Q: What does r2SCAN+rVV10 give for MoSn2S2Se4 (space group C2/m)?
A: The avg. NN distance at the Mo site (6 neighbors) is 2.600 Å.

Q: What does r2SCAN give for MoZr5N5 (space group C2/m)?
A: The avg. NN distance at the Mo site (6 neighbors) is 2.291 Å.